First-principles data

ZrF4 (space group P42/m) by DFT (r2SCAN) → vibrational free energy (50 K) 57 meV/atom, vibrational free energy (100 K) 55 meV/atom, vibrational free energy (200 K) 46 meV/atom, vibrational free energy (298 K) 29 meV/atom, vibrational free energy (600 K) -63 meV/atom, vibrational free energy (1000 K) -242 meV/atom
MoZn₇ (space group Fm3̄m, No. 225) by DFT (r2SCAN) → vibrational free energy (50 K) 26 meV/atom, vibrational free energy (100 K) 21 meV/atom, vibrational free energy (200 K) -1 meV/atom, vibrational free energy (298 K) -34 meV/atom, vibrational free energy (600 K) -179 meV/atom, vibrational free energy (1000 K) -431 meV/atom
Pd₅InP (space group P4/mmm, No. 123) by DFT (r2SCAN) → vibrational free energy (50 K) 29 meV/atom, vibrational free energy (100 K) 25 meV/atom, vibrational free energy (200 K) 5 meV/atom, vibrational free energy (298 K) -27 meV/atom, vibrational free energy (600 K) -165 meV/atom, vibrational free energy (1000 K) -409 meV/atom
Sr₆Te₃SeS₂ (space group C2/m, No. 12) by r2SCAN+rVV10 → vibrational free energy (50 K) 22 meV/atom, vibrational free energy (100 K) 16 meV/atom, vibrational free energy (200 K) -9 meV/atom, vibrational free energy (298 K) -46 meV/atom, vibrational free energy (600 K) -203 meV/atom, vibrational free energy (1000 K) -472 meV/atom
SrCaZnAsP (space group Cmc21) by DFT (r2SCAN) → vibrational free energy (50 K) 30 meV/atom, vibrational free energy (100 K) 26 meV/atom, vibrational free energy (200 K) 6 meV/atom, vibrational free energy (298 K) -24 meV/atom, vibrational free energy (600 K) -161 meV/atom, vibrational free energy (1000 K) -401 meV/atom
Ba2Pt3O8 (space group R-3m) by DFT (r2SCAN) → vibrational free energy (50 K) 64 meV/atom, vibrational free energy (100 K) 62 meV/atom, vibrational free energy (200 K) 51 meV/atom, vibrational free energy (298 K) 33 meV/atom, vibrational free energy (600 K) -59 meV/atom, vibrational free energy (1000 K) -237 meV/atom
MnPtS₄ (space group C2/m, No. 12) by r2SCAN+rVV10 → vibrational free energy (50 K) 45 meV/atom, vibrational free energy (100 K) 43 meV/atom, vibrational free energy (200 K) 31 meV/atom, vibrational free energy (298 K) 9 meV/atom, vibrational free energy (600 K) -97 meV/atom, vibrational free energy (1000 K) -297 meV/atom
matlockite-type PbBrF by DFT (r2SCAN) → vibrational free energy (50 K) 20 meV/atom, vibrational free energy (100 K) 13 meV/atom, vibrational free energy (200 K) -16 meV/atom, vibrational free energy (298 K) -57 meV/atom, vibrational free energy (600 K) -225 meV/atom, vibrational free energy (1000 K) -507 meV/atom